{"formula": "MnZr6Sb2", "sg": "P-62m", "xc": "r²SCAN", "volume of the conventional unit cell [Å³]": 196.5, "number of formula units Z": 1}
{"formula": "InAgGeSe4", "sg": "I-4", "xc": "r²SCAN", "volume of the conventional unit cell [Å³]": 373.9, "number of formula units Z": 2}
{"formula": "Os8HfSc3", "sg": "P3m1", "xc": "r²SCAN", "volume of the conventional unit cell (12 atoms) [Å³]": 198.1}
{"formula": "B2 CuTi", "sg": "Pm-3m", "xc": "PBEsol", "volume of the conventional unit cell [Å³]": 28.13, "number of formula units Z": 1}
{"formula": "Ti2KCP", "sg": "P4mm", "xc": "LDA", "volume of the conventional unit cell [Å³]": 103.7, "number of formula units Z": 1, "volume per atom [Å³]": 20.74}
{"formula": "V2Nb2TiB6", "sg": "Cmmm", "xc": "r²SCAN", "volume of the conventional unit cell [Å³]": 215.2, "number of atoms in the cell": 22}
{"formula": "ZnAl2Mo3V6", "sg": "Immm", "xc": "r2SCAN+SOC", "volume of the conventional unit cell [Å³]": 337.5, "number of formula units Z": 2}
{"formula": "α-AlF3", "sg": "R-3c", "xc": "PBE", "volume of the conventional unit cell (hexagonal axes) [Å³]": 283.1, "number of formula units Z": 6}